Simulation summary

SrPdAl [Pbcm]
functional: DFT (r2SCAN)
remark: metallic, and in good metals electrons carry most of the heat
bulk-to-shear modulus ratio: 2.25
longitudinal sound velocity: 4.09 km/s
sound velocity v_T (shear mode): 2.16 km/s
Debye velocity: 2.42 km/s
Debye temperature (Θ_D): 253 K
glass limit of κ_lat: 0.58 W m-1 K-1